r²SCAN gives Zr5GeBi2 (#55) a DOS at the Fermi level (SOC included) of 0.62 per eV per atom.

r2SCAN with HSE06 band edges gives the O(F) defect in SrNiF6 (#166) a number of unpaired electrons in the +1 charge state of 0.00 and a number of unpaired electrons in the 0 charge state of 1.

r2SCAN shifted to the HSE06 gap+SOC predicts that TlBaTeBr (R-3m) has a computed absorption onset relative to the band gap of 0.20 eV, a photon energy hν at the 10 per micron onset of direct absorption of 2.43 eV, a direct-transition absorption coefficient α(589 nm) of 0.46 per μm and a η_max of an ideal 0.5 μm thick solar cell (direct transitions only) of 18.0 %.

r²SCAN gives Zr3Ni (#63) a formation energy of -0.24 eV/atom.

r²SCAN predicts that zinc monoxide (#216) (300 K) has a third-order anharmonic force in classically sampled thermal configurations as a percent of the harmonic force of 23, a percentage contribution of four-phonon processes to the scattering of heat-carrying phonons of 14 and a percent of lattice heat conduction due to interband phonon tunneling of 1.

GGA-PBEsol gives a (130) slab of HfTi2N4 (#63) a γ_surf of 1.66 J m⁻².

r2SCAN+rVV10 gives Ca2MgAs2 (Cmc21) a root-mean-square displacement of Ca along one axis at 298 K of 0.108 Å, a root-mean-square displacement of Mg along one axis at 298 K of 0.100 Å and a root-mean-square displacement of As along one axis at 298 K of 0.095 Å.

r²SCAN gives Sr3Cu4As4 (#164) a position of the reflectivity dip of 740 nm and a reflectance at the dip minimum of 23 %.

r²SCAN predicts that AuIn (Cmcm) has a modulus of rigidity (G) of 19.3 GPa, a modulus of elasticity of 53.8 GPa, a negative ratio of transverse to axial strain of 0.39, a density of 12.3 g/cc, a bulk modulus under hydrostatic loading of 78.5 GPa and a universal anisotropy index A^U of 4.0.

r2SCAN+rVV10 with HSE06 band edges predicts that the c-BN(100)/tetragonal SnF4(001) interface has a valence-band offset (BN minus SnF4) of 2.60 eV and a conduction-band offset (BN minus SnF4) of 2.84 eV.

r2SCAN with HSE06 band edges predicts that the Lu(i) defect in LuY3O6 (#5) (in the growth environment that most promotes this defect) (remark: further charges may be stable) has a defect formation enthalpy with the Fermi energy at midgap of 0.06 eV.

r²SCAN gives a (100) slab of NiAl2 (#139) (slab thickness = 8.0 Å) a work function of 4.68 eV.

r2SCAN and HSE06 gives Ba3InRuIrO9 (#186) an optical permittivity ε_opt of 5.57, an ionic dielectric constant of 16.4, an optical index n of 2.36, a refractive index anisotropy (Δn) of 0.360, a normal-incidence reflectivity from ε∞ of 0.164 and an αe of 30.4 Å³ per formula unit.

DD-r2SCANH gives Cd2CuInS4 (I-42m) (on the lattice of Mg2CuInS4) a computed energy band gap of 1.73 eV.

r2SCAN+U gives CsCaNpBr6 (P-31c) a formation energy of -2.11 eV/atom.

r2SCAN+SOC gives Nb2FeNi9 (P4/mmm) a spin magnetization μ₀M of 0.40 T.

r²SCAN predicts that SrCuZnF7 (#74) has a maximum on-site magnetic moment of 1.19 Bohr magnetons, a saturation magnetization of 0.00 T and an energy of the lowest non-ferromagnetic order relative to the ferromagnetic state of -9 meV per magnetic atom.

r²SCAN predicts that K2Li(NH2)3 (#84) has a density of states effective mass for electrons of 0.53 m_e, a 300 K effective density of conduction-band states NC of 9.6e+18 cm⁻³, a splitting between the lowest and second-lowest conduction bands of 0.93 eV, a mh* of 17 m_e, a hole density-of-states effective mass of 17 m_e and an effective density of states in the valence band at room temperature of 1.8e+21 cm⁻³.

r2SCAN+rVV10 predicts that NaLiHfBr6 (P-31c) has a highest Br NQR frequency of 58.7 MHz.

r²SCAN predicts that Mg2Si2As3P (#5) has a r2SCAN Boltzmann-transport lattice thermal conductivity κl along the best-conducting direction at room temperature of 18.30 W m⁻¹ K⁻¹.

HSE gives palladium thiophosphate (#164) an optical permittivity ε_opt of 5.77, an optical index n of 2.40, a refractive index anisotropy (Δn) of 0.089, a normal-incidence reflectivity from ε∞ of 0.170 and an αe of 43.5 Å³ per formula unit.

r2SCAN+rVV10 gives the chalcopyrite AgGaTe2(103)/hexagonal MoS2(0001) interface a W_sep of 0.246 J m⁻², a minimum distance across the interface d_min of 2.65 Å and an interfacial dipole of 0.162 eV.

r²SCAN gives a (310) slab of Fe4Pt (#87) a γ_surf of 2.26 J m⁻².

r²SCAN predicts that Ca2RhZrO6 (P21/c) (at 600 K) has a cutoff frequency for 50% of the phonon heat transport of 74 cm⁻¹ and a cutoff frequency for 90% of the phonon heat transport of 201 cm⁻¹.

LDA gives SrCaCdAsSb (Cmc21) a computed energy band gap of 0.40 eV.

r²SCAN gives LiCa2BiO (#123) a directionally averaged hole effective mass (harmonic mean) of 0.132 m_e.

r²SCAN gives Y2Pd3AuAl4 (#115) a R at λ = 450 nm of 45 %, a R at λ = 550 nm of 61 %, a R at λ = 633 nm of 72 % and a R at λ = 650 nm of 73 %.

rVV10 predicts that BaBi2O4 (C2/m) (-1.2% biaxial strain in the (100) plane) has an average volume per atom of 19.3 A^3/atom.

r2SCAN with HSE06 band edges predicts that the Ru(Ge) defect in zinc-blende GeSi (remark: further charges may be stable) has a number of unpaired electrons in the 0 charge state of 0.00 and a number of unpaired electrons in the -1 charge state of 1.

Meep, on r2SCAN+rVV10 with the gap of HSE06 gives MnAlSi (#43) (remark: a lower bound) a wire-grid polarizer extinction ratio at 365 nm of 67.6 dB.

r²SCAN gives Ni6ZnAl (#123) a modulus of the aluminum nuclear quadrupole coupling e²Qq/h of 0.630 MHz and a highest Al NQR frequency of 0.189 MHz.

r²SCAN gives Pb2MgWO6 (Pnma) (at 300 K) a lattice thermal conductivity along the a axis of 0.92 W m⁻¹ K⁻¹, a phonon thermal conductivity along b of 1.6 W m⁻¹ K⁻¹ and a c-axis lattice thermal conductivity of 1.2 W m⁻¹ K⁻¹.